Compound, Space group, Case, Method, Remark, Result, measured
Fe5Co4Ge(100) surface, No. 12, thickness t = 23.0 Å, r2SCAN meta-GGA, -, E_vac − EF 4.30 eV, -
YMn2BC, No. 8, -, r2SCAN + spin-orbit coupling, -, spin-only saturation magnetization μ₀M_s 0.20 T, -
CuSO4·3H2O, No. 9, -, r2SCAN+U+rVV10, -, convex hull distance ΔE_hull 0.0 meV per atom; ρ_calc 2.75 g/cm³, density 2.66 g/cm³ (monoclinic)
C13H7ClN2O2, No. 2, -, r2SCAN+rVV10 shifted to the HSE06 gap, -, "direct optical absorption onset E_onset at 1 μm⁻¹ 3.62 eV; calculated absorption onset relative to the band gap 0.16 eV; direct optical absorption onset E_onset at 10 μm⁻¹ 4.21 eV; α_dir(589 nm) 0.00 per μm; ideal solar cell efficiency η (thickness L = 0.5 μm, direct absorption) 0.9 %", -
Ta2PdS6, C2/m, Pr on Pd's site, HSE06 hybrid DFT, 4f levels left out, (0/+1) level relative to the valence band maximum 0.29 eV; (0/+1) level's depth below the conduction band minimum 0.02 eV, -
ordered In0.25Ga0.625Al0.125, No. 2, -, r2SCAN meta-GGA, -, absolute value of the nuclear quadrupole coupling constant of aluminum 8.49 MHz; maximum aluminum nuclear quadrupole resonance (NQR) frequency 2.54 MHz, -
LuPu2O6, No. 71, -, r2SCAN meta-GGA, -, N(EF) including spin-orbit coupling 0.20 per eV per atom, -
Ba5Re3O15Cl, No. 185, -, r2SCAN shifted to the HSE06 gap, -, n(E ⊥ c) at 589 nm 2.09; refractive index nc at 589 nm 2.00, -
BiMn2Se4, No. 63, -, r2SCAN meta-GGA, -, absolute value of the nuclear quadrupole coupling constant of manganese 20.0 MHz; maximum manganese nuclear quadrupole resonance (NQR) frequency 5.98 MHz, -
KNaCu2TeSe, P-3m1, +5.4% shear strain between [11-20] and [1-100], PET-MAD-S 1.6 (machine-learned potential), -, E_strained − E_unstrained 7.128 meV per atom; shear stress τ 1.738 GPa, -
Na2ZnPH, No. 11, -, r2SCAN shifted to the HSE06 gap, -, "n(589 nm) at 43° from the a axis 2.46; refractive index (589 nm, 26° from c) 2.70; refractive index at 589 nm for light polarized along b 2.79", -
C16H15N3O2S, No. 2, -, r2SCAN+rVV10, -, nitrogen 2p occupation number per atom 3.1; centre of gravity of the occupied N 2p states with respect to the top of the valence band -4.16 eV; sulfur 3p occupation number per atom 1.7; centre of gravity of the occupied S 3p states with respect to the top of the valence band -7.04 eV, -
Ca2VAsO7, No. 8, "uniaxial [100] strain of +1%, laterally clamped", DFT (PBEsol), -, wavenumber of the lowest-lying optical phonon at the Brillouin zone centre (negative if imaginary) 109.0 cm⁻¹; average electronic part of the relative permittivity 3.388; orientationally averaged refractive index in the long-wavelength limit 1.841, -
W2Fe3P, No. 194, -, HSE06 hybrid DFT, -, calculated bandgap energy 0.00 eV, -
BaLa2ZnTe5, No. 140, -, HSE06 hybrid DFT, -, calculated bandgap energy 0.80 eV, -
Nb3InBi5, No. 191, -, r2SCAN+rVV10, -, niobium 4d occupation number per atom 4.3; occupied Nb 4d band center relative to the Fermi level -2.30 eV; indium 5s occupation number per atom 1.9; occupied In 5s band center relative to the Fermi level -4.85 eV; indium 5p occupation number per atom 1.1; bismuth 6s occupation number per atom 1.8, -
BaAl2Te2Se2, Cccm, holes, r2SCAN + spin-orbit coupling, -, "S (600 K, doping 1e+18 cm⁻³) 609 uV/K; S (600 K, doping 1e+19 cm⁻³) 411 uV/K; S (600 K, doping 1e+20 cm⁻³) 219 uV/K; S (600 K, doping 1e+21 cm⁻³) 66 uV/K", -
La6Rh2IrTe3, No. 12, -, r2SCAN+rVV10, -, L* value 69; colour parameter a* 1; yellowness (b*) -6; chroma C* 6, -
AgGeBO4, No. 82, -, r2SCAN meta-GGA, -, r2SCAN Eg w/o SOC 2.27 eV, -
ordered Ta0.5Nb0.5Mo3, No. 123, -, DFT (PBEsol), -, DOS near EF (about ±0.2 eV) 0.473 states/eV per atom; Voigt–Reuss–Hill shear modulus 114.2 GPa; Hill Young's modulus EH 298.9 GPa; elastic stiffness c11 405.2 GPa; elastic stiffness c12 218.2 GPa; elastic stiffness c13 156.3 GPa, -
LaAcTh2Sb4, No. 10, -, r2SCAN+rVV10, -, partial DOS of La 5d states at EF per eV and La atom 0.59; partial DOS of La 4f states at EF per eV and La atom 0.11; partial DOS of Ac 6d states at EF per eV and Ac atom 0.54; partial DOS of Ac 5f states at EF per eV and Ac atom 0.092; partial DOS of Th 6d states at EF per eV and Th atom 0.65; partial DOS of Th 5f states at EF per eV and Th atom 0.29, -
LaBiO2Te, I4mm, electrons, r2SCAN + spin-orbit coupling, "The undoped crystal's own electrons and holes change the coefficient by 10 μV/K or more up to 10¹⁹ per cm³ at 900 K, and the second set's often at heavier doping and lower temperature too. Those values hang on the gap, and on giving electrons and holes the same relaxation time. r2SCAN usually makes a gap too narrow. HSE06 gives these bands a gap of 1.01 eV", "S (300 K, doping 1e+18 cm⁻³) -338 uV/K; S (300 K, doping 1e+19 cm⁻³) -159 uV/K; S (300 K, doping 1e+20 cm⁻³) -95 uV/K; S (300 K, doping 1e+21 cm⁻³) -36 uV/K", -
zinc-blende LiF, No. 216, -, r2SCAN meta-GGA, -, K0 58 GPa, LiF (Fm-3m): bulk modulus 66.7 GPa (length change)
AlGaNAs, No. 25, "ordering with Pmm2 symmetry, 67% of pairs unlike", HSE06 hybrid DFT, doubtful: it includes the strain energy of another functional's geometry, energy per atom referenced to the Pmm2-ordered phase with 44% unlike pairs -4.869 meV per atom, -